Simulation summary

| formula | space group | method | result |
|---|---|---|---|
| Hg3 Mg1 S1 Te3 | R3m | MACE-MPA-0 (machine-learned potential) | cell volume (hexagonal axes) 819.1 Å³; number of formula units Z 3 |
| Ni3Sc2S2 | R-3m | MACE-MPA-0 (machine-learned potential) | cell volume (hexagonal axes) 317.3 Å³; number of formula units Z 3 |
| ordered Mg₀.₂Zn₀.₈Te | P3m1 | r2SCAN+rVV10 | cell volume (20 atoms) 582.6 Å³ |
| As5 Br5 N2 S8 | P1 | r2SCAN+rVV10 | cell volume 546.6 Å³; number of formula units Z 1 |